Simulation summary

r2SCAN+rVV10 run on AuZn₂GaPo₄ (I4̄) finished: total magnetic moment per formula unit = 0.00 μB